Calculated properties

Calculations on Ag2CuSbS4 (space group I-42m, #121) with PET-OMat-S (machine-learned potential) (remark: without LO-TO splitting) yield a highest phonon wavenumber at q = 0 (without LO–TO splitting) of 299 cm⁻¹.

With DFT (r2SCAN), we obtain for Pb2(SO4)F2 (space group C2/c) an elastic constant C46 of 0.8 GPa.

With DFT (r2SCAN), we obtain for TaNbSe3 (space group P2_1/m, #11) an atomic volume of 20.6 A^3/atom.

Calculations on 4H-CdBr2(0001) [4H polytype] with a rhombohedral PdCoO2(01-12) overlayer with r²SCAN+rVV10 (remark: this method failed a lab check: work of separation) yield an interface separation energy of 0.34 J/m^2.

Calculations on Se2Br (space group C2/m) with r²SCAN + spin-orbit coupling yield a valence-band spin splitting Δv of 0.00 meV, a coefficient α of the SOC-induced valence-band spin splitting of 0.00 eV Å, a conduction-band spin splitting of 0.00 meV and a conduction-band spin-splitting coefficient α of 0.00 eV Å.

With r²SCAN+rVV10 with HSE06 band edges, we obtain for WC-type MoP(10-10) on a tetragonal NaMgAs(001) substrate (remark: this method failed a lab check: a barrier's change between two metals on one substrate) a Schottky barrier Φn of 1.67 eV and a Schottky barrier Φp of 0.08 eV.

With DFT (r2SCAN), we obtain for Y2Ru3Zn (space group R-3m) a DOS at EF of 0.57 per eV per atom.

With DFT (r2SCAN), we obtain for PaCu4Si3 (space group P4/mmm, #123) a DOS(EF) (with SOC) of 0.48 per eV per atom.